Computed values

| crystal | space group | system | functional | remark | surface energy γ [J/m2] |
|---|---|---|---|---|---|
| Heusler Ni₂TiIn(110) surface | - | terminated by Ni₂TiIn over Ni₂TiIn | r2SCAN | - | 1.65 |
| AlZr4N3 | P63/mmc | (10-13) surface | r2SCAN | - | 2.08 |
| GdTaO₃(11-1) surface | P2₁ | - | r2SCAN | may be polar | 1.56 |
| ScNi(111) surface | Pm-3m | no spin | PBEsol | - | 1.71 |